Simulation summary

- CoVAl (I4mm): AM05+SOC DOS near E$_{F}$ (about ±0.2 eV) 0.950 states/eV per atom